According to r²SCAN, Mg3HfZr3 intermetallic in P6_3/m, No. 176 has a dip position in the reflection spectrum of 650 nm and a reflectance at the dip of 54 %. At the r²SCAN level, SrMg3Rh intermetallic in P2_1/m, No. 11 shows a 4d-projected local density of states at the Fermi level per eV per strontium atom of 0.64 and a 4d-projected local density of states at the Fermi level per eV per rhodium atom of 0.49. According to r²SCAN, V5Fe6Ga in Immm has a density of 7.22 g/cm3. According to r2SCAN+rVV10, TaRuSb (110) (F-43m) with a Nb2Se3 (10-1) (P2_1/m) overlayer (remark: this method failed a lab check: work of separation) has a work of separation (WoS) of 1.24 J/m2. According to r²SCAN, Sc3RhIn2 intermetallic in Cmmm, No. 65 has a D(EF) of 0.57 per eV per atom. According to r2SCAN+rVV10, a sheet of lutetium lead chloride (Lu2PbCl2) in R-3m, No. 166 (3-layer-thick film) has a cleaving energy of 0.23 J/m2. According to PET-OMAD-S (machine-learned potential), WC-type molybdenum mononitride has an elastic stiffness constant C44 of 97.25 GPa, a ν (Hill average) of 0.336, a vL (polycrystal) of 7.264 km s⁻¹, an isotropic aggregate VS of 3.612 km s⁻¹ and a Debye temperature (elastic) of 562.1 K. According to PBEsol, cubic hafnium(IV) nitride in I-43d, No. 220 (uniaxially strained by +2.4% along [111]) has a CBM effective mass of 0.38 mₑ. According to r2SCAN+rVV10, Fd-3m Si(110) on Pna21 LiB3O5(100) has a work of separation (WoS) of 1.47 J/m2, a shortest nearest-neighbour distance across the interface of 1.71 Å and an interface dipole (ID) of 1.77 eV. According to r2SCAN + spin-orbit coupling, sodium lithium manganese oxide (Na3LiMn2O6) in C2/m, No. 12 has a magnetic anisotropy energy density of 0.16 MJ/m³ and a magnetocrystalline energy of 0.060 meV per magnetic atom. At the r2SCAN+rVV10 with HSE06 band edges level, Dy at the Sr position in Sr2GeSe4 in Ama2, No. 40 (Wyckoff site 4a, (x, y, z) = (0, 0, 0), atomic chemical potentials minimizing the defect formation energy) shows a defect formation energy of the +1 charge state for EF at the valence band edge of -0.79 eV and a defect formation energy of the -1 charge state for EF at the valence band edge of 3.88 eV. According to r2SCAN+U+rVV10, cesium lead nickel chloride (Cs2PbNiCl6) in Fm-3m, No. 225 has an E(VB) − E(VB−1) in the spin channel of the valence-band maximum of 0.37 eV.